Computed values

At the r2SCAN linear response, mean field level, KCuMnSe2 (Cccm) (transition: Néel) shows a Néel temperature in the mean-field approximation (linear response) of 941 K. At the r2SCAN linear response, mean field level, Ca2NiO2Cl2 (I4/mmm) shows a Néel temperature in the mean-field approximation (linear response) of 482 K.